DFT (r2SCAN) predicts that orthorhombic WSnO4 [Pnna] has a DOS effective mass of electrons mde of 4.43 m_0, a hole density-of-states effective mass of 5.80 m_0, a minimum interband spacing to the next-higher band over near-edge electron states of 0.00 eV, an effective electron mass mn* in the direction of lowest mass of 0.93 m_0, an electron effective mass in the heaviest direction of 17.46 m_0 and an energy of the lowest opposite-spin conduction state above the conduction band minimum of 0.00 eV.
r2SCAN+rVV10, without spin-orbit coupling, at 300 K gives tetragonal ZnMgSe2 [P-4m2] a DOS effective mass of electrons mde of 0.17 m_0 and a hole density-of-states effective mass of 2.62 m_0.
r2SCAN+rVV10 predicts that monoclinic WSn3O6 [C2/c] has a DOS effective mass of electrons mde of 2.28 m_0, a hole density-of-states effective mass of 7.76 m_0, a minimum interband spacing to the next-higher band over near-edge electron states of 0.07 eV, an effective electron mass mn* in the direction of lowest mass of 1.23 m_0, an electron effective mass in the heaviest direction of 2.04 m_0 and an energy of the lowest opposite-spin conduction state above the conduction band minimum of 0.00 eV.
a calculation of effective masses (r2SCAN on HSE06's structure, without spin-orbit coupling) gives 8H-SiC [P6_3mc] a DOS effective mass of electrons mde of 0.88 m_0, a hole density-of-states effective mass of 2.48 m_0, a mean hole effective mass mh* of 1.21 m_0, a minimum interband spacing to the next-higher band over near-edge electron states of 0.04 eV, an effective electron mass mn* in the direction of lowest mass of 0.33 m_0 and an electron effective mass in the heaviest direction of 0.62 m_0. Experiment gives SiC (phase not stated) a hole mass of 1 m_e (mean value). Experiment gives SiC (α, wurtzite, P63mc) an electron mass of 0.6 m_e.